DFT results

AgCuGa2O4 (P-6m2, #187) / DFT-r2SCAN (remark: signs depend on the cell's orientation) / Pockels coefficient (r22) -0.22 pm/V
RbAlSiO4 (Pna21) / DFT-r2SCAN (remark: signs depend on the cell's orientation) / Pockels coefficient (r23) -1.18 pm/V / Pockels coefficient (r42) -0.90 pm/V / Pockels coefficient (r13) 0.72 pm/V / Pockels coefficient (r33) -0.37 pm/V / Pockels coefficient (r51) 0.36 pm/V
ScAlSe3 (Ama2, #40) / r2SCAN and r2SCAN+rVV10 (remark: signs depend on the cell's orientation) / Pockels coefficient (r33) 2.62 pm/V / Pockels coefficient (r23) -1.48 pm/V / Pockels coefficient (r51) -0.69 pm/V / Pockels coefficient (r13) -0.33 pm/V / Pockels coefficient (r42) -0.13 pm/V
Sc3InS6 (R3, #146) / DFT-r2SCAN (remark: signs depend on the cell's orientation) / Pockels coefficient (r33) 0.99 pm/V / Pockels coefficient (r51) 0.82 pm/V / Pockels coefficient (r22) -0.52 pm/V / Pockels coefficient (r11) 0.44 pm/V / Pockels coefficient (r41) 0.13 pm/V / Pockels coefficient (r13) -0.04 pm/V
KLiBeF4 (P6_3, #173) / DFT-r2SCAN (remark: signs depend on the cell's orientation) / Pockels coefficient (r33) -0.66 pm/V / Pockels coefficient (r41) 0.21 pm/V / Pockels coefficient (r13) 0.17 pm/V / Pockels coefficient (r51) 0.08 pm/V
4H-cadmium(II) bromide / r2SCAN and r2SCAN+rVV10 (remark: signs depend on the cell's orientation) / Pockels coefficient (r33) 0.25 pm/V / Pockels coefficient (r51) 0.24 pm/V / Pockels coefficient (r13) 0.16 pm/V
Ca2B2O5 (P212121) / DFT-r2SCAN (remark: signs depend on the cell's orientation) / Pockels coefficient (r52) -0.05 pm/V / Pockels coefficient (r63) -0.02 pm/V / Pockels coefficient (r41) -0.01 pm/V
Zn2MoO4(TeO3) (P21) / DFT-r2SCAN (remark: signs depend on the cell's orientation) / Pockels coefficient (r32) 3.00 pm/V / Pockels coefficient (r43) 1.59 pm/V / Pockels coefficient (r52) 1.56 pm/V / Pockels coefficient (r41) 1.29 pm/V / Pockels coefficient (r12) 1.16 pm/V / Pockels coefficient (r63) 0.75 pm/V
CaHfSi2O7 (C2, #5) / DFT-r2SCAN (remark: signs depend on the cell's orientation) / Pockels coefficient (r41) 2.17 pm/V / Pockels coefficient (r43) -1.77 pm/V / Pockels coefficient (r32) -1.18 pm/V / Pockels coefficient (r52) 0.74 pm/V / Pockels coefficient (r63) 0.73 pm/V / Pockels coefficient (r22) 0.57 pm/V
AgInGeSe4 (I-4, #82) / r2SCAN and r2SCAN+rVV10 (remark: signs depend on the cell's orientation) / Pockels coefficient (r41) 6.11 pm/V / Pockels coefficient (r63) 3.73 pm/V / Pockels coefficient (r51) -1.59 pm/V / Pockels coefficient (r13) -1.30 pm/V
Ag2SiSe3 (Cc, #9) / r2SCAN and r2SCAN+rVV10 (remark: signs depend on the cell's orientation) / Pockels coefficient (r53) -1.04 pm/V / Pockels coefficient (r51) -0.89 pm/V / Pockels coefficient (r13) -0.81 pm/V / Pockels coefficient (r33) -0.23 pm/V
Ga2TiO5 (P2_1, #4) / DFT-r2SCAN (remark: signs depend on the cell's orientation) / Pockels coefficient (r22) -1.35 pm/V / Pockels coefficient (r43) -1.03 pm/V / Pockels coefficient (r52) -0.97 pm/V / Pockels coefficient (r61) -0.94 pm/V / Pockels coefficient (r41) 0.31 pm/V / Pockels coefficient (r12) -0.20 pm/V